First-principles data

With r2SCAN, we obtain for rhombohedral Zr₄LaSe₈ [R-3m] a total magnetic moment of 0.00 μB/formula unit.

Calculations on Fe2GaVO6 [R3] with r²SCAN+U yield a total spin moment of 8.0 μB/formula unit.

With r2SCAN, we obtain for monoclinic TaZr₃O₃NS₄ [P2₁] a total magnetic moment per formula unit of 0.00 μB.

Calculations on orthorhombic MnTi₂Si₆ [C222] with r2SCAN yield a magnetic moment of 1.81 μB/formula unit.

Calculations on orthorhombic ThCuCsSe₃ [Cmcm] with r²SCAN+rVV10 yield a net moment of 0.00 μB/formula unit.

Calculations on monoclinic VCaCl₅ [C2/c] with PBE (remark: another spin order may be lower) yield a net moment of 2.00 μB/formula unit.

With rev-vdW-DF2, we obtain for trigonal Hf₃Te₂S₄ [P-3m1] a net magnetic moment of 0.00 μB/formula unit.

With r2SCAN, we obtain for monoclinic CdCaTe₂O₈ [P2/c] a net moment per formula unit of 0.00 μB.

Calculations on tetragonal BiBaCs [P4/nmm] with PBE yield a magnetic moment of 0.00 μB/formula unit.

Calculations on cubic FeBaO₃ with r2SCAN yield a total spin moment of 4.0 μB per formula unit.

Calculations on orthorhombic Al₃ScN₄ [Pmn2₁] with r2SCAN yield a total magnetic moment of 0.00 μB per formula unit.

With r2SCAN, we obtain for rhombohedral PbSbTe₂ [R-3m] a magnetic moment of 0.00 μB/formula unit.

Calculations on tetragonal Zn₃Co [I4/mmm] with r²SCAN+rVV10 yield a total magnetic moment of 0.00 μB/formula unit.

With r2SCAN, we obtain for tetragonal CuNi₆Cr [P4/mmm] (remark: the magnetic order is undecided) a magnetic moment of 0.03 μB per formula unit.

Calculations on orthorhombic TaCu₃Te₂Se₂ [Cmm2] with HSE06+D3 yield a magnetic moment of 0.00 μB/formula unit.

With r2SCAN, we obtain for SrRu2SiBi2 [P4mm] a total magnetic moment per formula unit of 0.00 μB.